Computed values

| crystal | symmetry | method | result |
|---|---|---|---|
| C10H7O5W | P-1 | r2SCAN+rVV10 | field gradient Vzz (W) 19.9 ×10²¹ V/m²; field gradient's asymmetry (W) 0.80 |
| tetragonal VPdPt2 | No. 123 | r2SCAN | field gradient Vzz (V) -0.66 ×10²¹ V/m²; field gradient's asymmetry (V) 0.00; quadrupole coupling size (V) 0.829 MHz; highest NQR line (V) 0.178 MHz; field gradient Vzz (Pd) -3.44 ×10²¹ V/m²; field gradient's asymmetry (Pd) 0.00 |
| tetragonal Cs2PdI2Br4 | No. 139 | r2SCAN+rVV10 | field gradient Vzz (Cs) 3.41 ×10²¹ V/m²; field gradient's asymmetry (Cs) 0.00; quadrupole coupling size (Cs) 0.283 MHz; highest NQR line (Cs) 0.061 MHz; field gradient Vzz (I) 120 ×10²¹ V/m²; field gradient's asymmetry (I) 0.00 |
| monoclinic Rb2Y2SnS6 | No. 12 | r2SCAN+rVV10 | field gradient Vzz (Sn) -2.41 ×10²¹ V/m²; field gradient's asymmetry (Sn) 0.39 |
| trigonal V2CSe2 | No. 164 | r2SCAN+rVV10 | field gradient Vzz (Se) -14.3 ×10²¹ V/m²; field gradient's asymmetry (Se) 0.03 |
| C12H12AgN5O5S | P-1 | r2SCAN+rVV10 | field gradient Vzz (Ag) 17.5 ×10²¹ V/m²; field gradient's asymmetry (Ag) 0.77; field gradient Vzz (S) 15.2 ×10²¹ V/m²; field gradient's asymmetry (S) 0.53; quadrupole coupling size (S) 25.4 MHz; highest NQR line (S) 13.3 MHz |
| monoclinic Rb2Gd4Cu4S9 | No. 12 | r2SCAN | field gradient Vzz (Rb) -3.17 ×10²¹ V/m²; field gradient's asymmetry (Rb) 0.69; quadrupole coupling size (Rb) 10.2 MHz; highest NQR line (Rb) 5.51 MHz |
| BaCeN2 | P63/mmc | r2SCAN | field gradient Vzz (Ba) -28.3 ×10²¹ V/m²; field gradient's asymmetry (Ba) 0.00; quadrupole coupling size (Ba) 162 MHz; highest NQR line (Ba) 80.8 MHz; field gradient Vzz (Ce) 19.3 ×10²¹ V/m²; field gradient's asymmetry (Ce) 0.00 |